Computed values

r2SCAN+rVV10 run on BaHf4S8 (space group No. 166) finished: average volume per atom = 26 A^3/atom